DFT results

compound  symmetry  theory  remark  result
Ag3ScO3  P-1  r2SCAN meta-GGA  -  cell volume V (Z = 10) 1021 Å³
Sn2S3Se  Pmc21  PET-MAD-S 1.6+D3(BJ) (machine-learned potential)  -  cell volume V 285.3 Å³; number of formula units Z 2
RuP4  C2/c  r2SCAN+rVV10  -  volume of the conventional unit cell (40 atoms) 618.8 Å³; volume per atom 15.47 Å³
Ca2O  R-3m  PBE+D3(BJ)  -  conventional cell volume (hexagonal axes, Z = 3) 189.0 Å³; volume per atom 21.00 Å³
AgCu2Ti  I-4m2  DFT (PBEsol)  -  volume of the conventional unit cell 111.0 Å³; number of formula units Z 2
Mn2BeSi3  I41md  r2SCAN meta-GGA  -  conventional cell volume (Z = 4) 252.2 Å³
ScCd4  I4/m  DFT (PBEsol)  -  cell volume (10 atoms) 207.6 Å³
KYF2I2  R3m  DFT-LDA  -  cell volume (hexagonal axes, Z = 3) 453.9 Å³
Cs2TeCl2Br4  I4/mmm  DFT (PBEsol)  -  volume of the conventional unit cell 619.8 Å³; number of atoms in the cell 18
G-phase Nb6Co16Ge7  -  r2SCAN meta-GGA  -  unit cell volume 1467 Å³; number of formula units Z 4
Hg6S2SeTe3  P3m1  r2SCAN meta-GGA  doubtful  unit cell volume (12 atoms) 377.0 Å³
Fe5Pd  P-3m1  MACE-MPA-0 (machine-learned potential)  -  volume of the conventional unit cell (6 atoms) 76.59 Å³